Computed values

r²SCAN run on TaV2W3 intermetallic (space group P4/mmm) finished: unit cell volume = 91.47 Å³, number of atoms in the cell = 6, volume per atom = 15.24 Å³
r²SCAN run on TiCu3Au2 intermetallic (space group Cmce) finished: unit-cell volume = 1359 Å³, number of atoms in the cell = 96
r²SCAN run on In2Al5AsSb6 (space group Cm) finished: volume of the unit cell (Z = 2) = 836.8 Å³, volume per atom = 29.88 Å³
r2SCAN+rVV10 run on tungsten difluoride dioxide (WO2F2) (space group Cc) finished: unit cell volume (Z = 4) = 247.8 Å³
BEEF-vdW run on PtAu3 intermetallic (space group Pmm2) finished: volume of the conventional unit cell = 71.59 Å³, number of atoms in the cell = 4
r2SCAN+rVV10 run on Pb3GeO5 (space group P2_1) finished: unit cell volume (Z = 2) = 299.3 Å³
PET-MAD-S 1.6 (machine-learned potential) run on cesium potassium sulfide Cs3KS2 (space group P-4m2) finished: unit cell volume = 256.5 Å³, number of formula units Z = 1
GGA-PBE run on InAl2P2As (space group Imm2) finished: cell volume = 280.7 Å³, number of atoms in the cell = 12, volume per atom = 23.39 Å³
r2SCAN+rVV10 run on La2PtPd2 (space group Immm) finished: unit cell volume = 225.8 Å³, number of atoms in the cell = 10, volume per atom = 22.58 Å³
r²SCAN run on Ca4Ag3Au (space group P4/mmm) finished: unit-cell volume = 197.0 Å³, number of formula units Z = 1
rev-vdW-DF2 run on graphite (carbon) (space group P6_3/mmc) finished: unit cell volume = 35.19 Å³, number of atoms in the cell = 4
GGA-PBE run on β-NiGa finished: volume of the conventional unit cell (Z = 1) = 24.89 Å³
GGA-PBEsol run on barium hafnium tin oxide Ba3Hf2SnO9 (space group P-3m1) finished: volume of the conventional unit cell (15 atoms) = 213.5 Å³, volume per atom = 14.23 Å³
GGA-PBEsol run on barium titanate (BaTiO3) (space group Pm) finished: cell volume = 64.07 Å³, number of formula units Z = 1
revPBE run on ZnSiP2 (space group Ama2) finished: conventional cell volume (Z = 8) = 644.7 Å³
PET-OMat-S (machine-learned potential) run on Ag2GeSTe2 (space group Cmc2_1) finished: conventional cell volume = 689.1 Å³, number of formula units Z = 4, volume per atom = 28.71 Å³
r2SCAN+rVV10 run on InSiS3 (space group R-3) finished: cell volume V (hexagonal axes, Z = 6) = 651.9 Å³
GGA-PBE run on calcium palladium silicide CaPdSi (space group Pnma) finished: cell volume = 230.8 Å³, number of atoms in the cell = 12
r2SCAN+rVV10 run on potassium copper arsenide K3Cu3As2 (space group R-3m) finished: conventional cell volume (hexagonal axes, Z = 3) = 571.7 Å³
r²SCAN run on barium copper telluride Ba2CuTe3 (space group P1) finished: unit cell volume (24 atoms) = 886.3 Å³
GGA-PBEsol run on divanadium nitride (V2N) (space group I4_1/amd) finished: unit-cell volume (Z = 4) = 125.1 Å³
rVV10 run on sulfur (S) (space group I4/mmm) finished: conventional cell volume (4 atoms) = 91.09 Å³
GGA-PBEsol run on InSbTe3 (space group P2_1/m) finished: volume of the unit cell (10 atoms) = 328.9 Å³
GGA-PBEsol run on strontium zirconium titanium oxide Sr2ZrTiO6 (space group Fm-3m) finished: unit-cell volume = 515.0 Å³, number of formula units Z = 4
rev-vdW-DF2 run on Zr2SiAsTe2 (space group P-4m2) finished: unit cell volume (6 atoms) = 137.7 Å³
r²SCAN run on shandite Ni3Sn2S2 finished: unit-cell volume (hexagonal axes) = 342.3 Å³, number of atoms in the cell = 21
GGA-PBE run on rubidium aluminate (RbAlO2) (space group Pna2_1) finished: unit-cell volume (16 atoms) = 258.1 Å³, volume per atom = 16.13 Å³
PET-OMAD-S (machine-learned potential) run on kotulskite (palladium monotelluride) (space group P6_3/mmc) finished: volume of the unit cell (Z = 2) = 84.55 Å³
MACE-MPA-0 (machine-learned potential) run on titanium aluminum nitride Ti7AlN2 (space group Fm-3m) finished: cell volume (40 atoms) = 568.9 Å³
GGA-PBEsol run on In2GaBN4 (space group R3m) finished: conventional cell volume (hexagonal axes, 24 atoms) = 288.4 Å³
r²SCAN run on Ca13Mg2 intermetallic (space group P-1) finished: volume of the conventional unit cell = 601.5 Å³, number of atoms in the cell = 15
r²SCAN run on yttrium niobium cobalt boride YNbCo4B4 (space group P4/mmm) finished: unit-cell volume (10 atoms) = 106.1 Å³